Computed values

We ran r2SCAN on HfSnO4 (Cmmm) and found that its modulus of rigidity (Hill average) is 103.4 GPa, its isotropic Young's modulus in the Voigt–Reuss–Hill (VRH) scheme is 267.7 GPa, its Hill-averaged Poisson ratio is 0.294, its speed of sound (longitudinal, polycrystalline) is 6.619 km/s, its polycrystalline transverse sound velocity is 3.575 km/s and its θD from elastic constants is 513.9 K. When La2Cr2O5 (P42/m) is calculated with r²SCAN+U, the compression modulus is 135 GPa.